SrCa5S6 [C2/m], F on S's site, site 8j at 0.24 0.33 0.75 by HSE -> charge-state transition level (+/0) referenced to the VBM 3.38 eV, charge-state transition level (+/0) under the CBM 0.05 eV